First-principles data

r2SCAN+rVV10 gives dilithium 4,4'-biphenyldicarboxylate (C14H8Li2O4) a vibrational entropy (50 K) of 28 J/(mol K), a vibrational entropy (100 K) of 76 J/(mol K), a vibrational entropy (200 K) of 174 J/(mol K), a vibrational entropy (298 K) of 269 J/(mol K), a vibrational entropy (600 K) of 526 J/(mol K) and a vibrational entropy (1000 K) of 790 J/(mol K).